First-principles data

BaHfAs₂ (space group R3̄m) / rev-vdW-DF2 / Debye temperature from elastic constants: 262.1 K
Li₂Fe₃SnO₈ (space group Cc) / r2SCAN+U / Li RMS displacement per axis at 298 K: 0.102 Å / Fe RMS displacement per axis at 298 K: 0.069 Å / Sn RMS displacement per axis at 298 K: 0.060 Å / O RMS displacement per axis at 298 K: 0.075 Å
Na₂SiO₂(OH)₂·4H₂O (space group P1̄), vacant hydrogen site, Wyck. 2i, x/a = 0.28, y/b = 0.92, z/c = 0.44 / r2SCAN+rVV10 with HSE06 band edges / charge-state transition level (0/1+) referenced to the VBM: 1.24 eV / charge-state transition level (0/1+) under the CBM: 5.16 eV / charge-state transition level (1-/0) referenced to the VBM: 2.08 eV / charge-state transition level (1-/0) under the CBM: 4.33 eV
Rb2MnSeS2 (space group C2/m) / r2SCAN+rVV10 / electron density-of-states effective mass: 8.1 m0 / effective density of states for electrons at T = 300 K: 5.8e+20 cm⁻³ / gap to the next-higher conduction band in the same spin channel: 0.00 eV / effective mass of a hole (m*_h): 11 m0 / DOS effective mass m*_DOS (holes): 11 m0 / valence band effective density of states N_v at 300 K: 9e+20 cm⁻³
Rb₃Pu(AsO₄)₂ (space group C2/m) / DFT (r2SCAN) / E_above_hull: 27 meV/atom / cohesive energy E_c: 4.55 eV per atom / theoretical density: 5.11 g/cc / heat of formation with spin-orbit effects included: -2.112 eV per atom
Sr₃TaTi₂O₉ (space group P3̄m1), neutral tantalum on the titanium site, supercell of 45 atoms / DFT (r2SCAN) / average outward relaxation of the first-neighbor shell around the defect: 0.003 Å / maximum host-atom displacement: 0.070 Å
SrNb₂O₄ (space group Pbcm) / r2SCAN+SOC / undoped conductivity σ along lattice vector a divided by scattering time τ at 900 K: 0.0023 ×10¹⁸ per Ω m s / intrinsic electrical conductivity in the b direction divided by the relaxation time at 900 K: 0.0022 ×10¹⁸ per Ω m s / σ_cc/τ at zero doping and T = 900 K: 0.0023 ×10¹⁸ per Ω m s
TaRu₆Ga₅ (space group Cmmm) / DFT (r2SCAN) / ΔE_f: -0.46 eV per atom
half-Heusler LiAlSi (110)/cuprite Cu₂O (110) interface / r2SCAN+rVV10 / shortest interatomic distance across the interface: 1.82 Å
AlGeP (space group P3m1), oxygen substitutional on phosphorus, 1c site (2/3, 1/3, 0.41) / r2SCAN with HSE06 band edges / zero-phonon line for electron capture in charge state 0: 0.82 eV / lattice reorganization energy λ (e⁻ capture, initial q = 0): 0.36 eV / ⟨ħω⟩ (e⁻ capture, initial q = 0): 23 meV / lower bound on the Huang–Rhys factor S for electron capture in charge state 0: 15.6 / configuration-coordinate crossing-point barrier for electron capture by the 0 charge state: 0.15 eV / luminescence peak if a centre of charge 0 captures an electron radiatively: 0.47 eV
BaMnAs₂O₈(110) slab (space group C2/m), 8.9 Å thick layer / hybrid DFT (HSE06) (remark: not the ground state) / average nearest-neighbour interatomic distance: 1.738 Å / z_max − z_min of the slab's atomic positions: 6.886 Å / minimum nearest-neighbour distance: 1.638 Å
Ti2Pt3Cu2 (space group C2/m) / DFT (r2SCAN) / intensity reflection coefficient at 450 nm: 53 % / intensity reflection coefficient at 550 nm: 52 % / intensity reflection coefficient at 633 nm: 52 % / intensity reflection coefficient at 650 nm: 52 %
K₂SiO₃ (space group P2₁/c) / DFT-PBE (remark: it relaxed far from the starting structure) / cell length a: 6.317 Å / lattice parameter b: 13.344 Å / lattice constant c: 15.930 Å / ∠(a, c): 108.17 degrees
hexagonal La (0001)/rhombohedral ZnSnF₆ (011̄2) interface / r2SCAN+rVV10 / shortest interatomic distance across the interface: 2.21 Å / interfacial dipole: -2.44 eV
HfZrH₄ (space group P4/mmm) / hybrid DFT (HSE06) (remark: doubtful: it includes the strain energy of another functional's geometry) / ZrH₂–HfH₂ mixing energy (I4/mmm endmembers as reference): -1.115 meV/atom
Hg₈Se₃Te₅ (space group P3m1) / optB88-vdW (remark: doubtful: it includes the strain energy of another functional's geometry) / ΔE_f: -0.06 eV per atom
Ru₂Co₂Ni (space group P2/m), (001) biaxial strain, ε = -3% / hybrid DFT (HSE06) (remark: doubtful) / atomic volume: 12.3 Å^3/atom
CuBiSF2 (space group Cmcm) / vdW-DF-cx (remark: doubtful: it relaxed to a cell whose proportions differ from the given one's by over 8%) / ΔE_f: -1.42 eV per atom
CaZrH₆ (space group Fm3̄m) / DFT-PBEsol / lowest optical phonon frequency at Γ (imaginary shown as negative): -591.3 cm⁻¹ / ε_∞ (isotropic average): 3.468 / polarization-averaged long-wavelength refractive index: 1.862 / double refraction (n_e − n_o): 0.000
HfZrSe2Te2 (space group Pm) / DFT (r2SCAN) / density of states within about 0.2 eV of the Fermi energy: 0.101 states/eV per atom
ScCuO3 (space group Pbcm), on the lattice of YCuO3 / DFT-PBEsol / photon energy at which the absorption coefficient reaches 10 μm⁻¹: 1.344 eV / R at 589 nm: 37.49 % / refractive index at 589 nm: 2.449 / extinction coefficient k at 589 nm: 1.943 / refractive index at 193 nm: 1.779 / extinction coefficient k at 193 nm: 1.866
Sr2Cu2CoO2Se2 (space group I4/mmm) / hybrid DFT (HSE06) / highest spin moment of any atom: 2.447 μ_B
TaMnIrGa (space group F4̄3m) / DFT (r2SCAN) / number of electrons in occupied 5d states per Ta atom: 3.9 / barycentre of the filled part of the Ta 5d band referenced to the valence band edge E_v: -3.80 eV / number of electrons in occupied 3d states per Mn atom: 6.1 / barycentre of the filled part of the Mn 3d band referenced to the valence band edge E_v: -1.59 eV / number of electrons in occupied 5d states per Ir atom: 7.9 / barycentre of the filled part of the Ir 5d band referenced to the valence band edge E_v: -4.30 eV
Ti₂NbBi (space group P4₂/mmc) / DFT (r2SCAN) / net spin moment: 0.44 μB/atom